Simulation summary

[HSE06, with r2SCAN's spin-orbit correction] Ge31Si in I-43m, wavelength: 940, thickness: 600, diameter: 5, bias: 1.2, gap: HSE06, bands: hse06: theoretical photodiode band gap = 0.68 eV
[HSE06, with r2SCAN's spin-orbit correction] tetragonal lead tellurite: theoretical photodiode band gap = 3.62 eV
[HSE06, with r2SCAN's spin-orbit correction] K2NiF4-type Ba2ZrO4: theoretical photodiode band gap = 4.60 eV